First-principles data

| compound | space group | theory | result |
|---|---|---|---|
| Ge1 Ir1 Mo1 | F-43m | PET-MAD-S 1.6 (machine-learned potential) | conventional cell volume 206.9 Å³; number of atoms in the cell 12; volume per atom 17.24 Å³ |
| Cd2OS | I-42d | DFT-r2SCAN | conventional cell volume (16 atoms) 324.2 Å³ |
| Ge1 Hf2 Ni2 Si1 | P2₁/m | DFT-r2SCAN | conventional cell volume 177.4 Å³; number of atoms in the cell 12 |
| O20 Sn9 Ti1 | C2/m | DFT-r2SCAN | conventional cell volume (60 atoms) 715.2 Å³; volume per atom 11.92 Å³ |